Calculated properties

Formula, Space group, Functional, Remark, Result
Y2GeSe, R-3m, PET-OMAD-S (machine-learned potential), -, "volume of the conventional unit cell (hexagonal axes, Z = 3) 289.0 Å³"
rutile-type F2Pd, -, r2SCAN, "doubtful: a missing or small moment may come from starting with too little spin, or none", unit cell volume 80.85 Å³; number of formula units Z 2
rhombohedral AsGa3P3Sb, "R3m, No. 160", HISS, -, "unit cell volume (hexagonal axes, 24 atoms) 548.9 Å³; volume per atom 22.87 Å³"
Li2BaCaAs2, P-3m1, PBEsol, doubtful: it relaxed to a cell whose proportions differ from the given one's by over 8%, cell volume 137.2 Å³; number of atoms in the cell 6
vacancy-ordered double perovskite Cs2PtBr6, Fm-3m, PBE, -, cell volume V (Z = 4) 1351 Å³
PbAlO(BO3), Pnma, PBE, -, unit cell volume (Z = 4) 338.5 Å³
triclinic CoNa2O10Si4, "P-1, No. 2", r2SCAN+U, -, unit cell volume 434.2 Å³; number of atoms in the cell 34
NaCdAs, F-43m, PET-OMAD-S (machine-learned potential), -, unit-cell volume 277.6 Å³; number of atoms in the cell 12
Mg3Sb2As2P2, Cmm2, PBEsol, -, conventional cell volume 476.7 Å³; number of formula units Z 2
orthorhombic GeTi2Zn3, "Cmcm, No. 63", r2SCAN, -, unit cell volume (Z = 4) 356.9 Å³
cubic Bi3Sr4, "I-43d, No. 220", r2SCAN+rVV10, -, volume of the conventional unit cell (Z = 4) 1032 Å³
PbMgTa2N4, I-4m2, PBE, -, cell volume 193.2 Å³; number of formula units Z 2